[DFT (PBEsol)] Al3 B1 N4 [R3m]: volume of the unit cell (hexagonal axes) = 225.1 Å³, number of atoms in the cell = 24
[DFT (r2SCAN)] As2 Cs2 Pt1 [Cmcm]: volume of the unit cell (20 atoms) = 660.0 Å³
[MACE-MPA-0 (machine-learned potential)] Co1 Ir1 [R-3m]: volume of the unit cell (hexagonal axes, 6 atoms) = 77.93 Å³
[PET-MAD-S 1.6 (machine-learned potential)] Al1 C1 Nb1 Ti1 [P-3m1]: volume of the unit cell = 113.8 Å³, number of formula units Z = 2, volume per atom = 14.23 Å³
[DFT (PBE)] Ag1 In1 [Cmmm]: volume of the unit cell = 87.75 Å³, number of formula units Z = 2
[PBE+U] PbCrO4 [P21/c]: volume of the unit cell (Z = 4) = 372.7 Å³
[DFT (r2SCAN)] Ag1 In1 S2 [Pna2₁]: volume of the unit cell = 393.9 Å³, number of atoms in the cell = 16
[r²SCAN+U] F6 K1 Na2 V1 [P2₁/c]: volume of the unit cell = 284.2 Å³, number of formula units Z = 2
[PET-OMat-S (machine-learned potential)] Cu1 In2 Li1 Se1 Te3 [Cm]: volume of the unit cell (16 atoms) = 491.0 Å³, volume per atom = 30.69 Å³
[r²SCAN+rVV10] Al5 Cu1 Nb1 Ti1 [P4/mmm]: volume of the unit cell = 123.0 Å³, number of atoms in the cell = 8, volume per atom = 15.37 Å³
[DFT (r2SCAN)] Ag2 Cu3 Pt1 [P2/m]: volume of the unit cell (Z = 1) = 84.16 Å³
[SOGGA11] Ag2 Sb1 [C2/c]: volume of the unit cell = 259.7 Å³, number of atoms in the cell = 12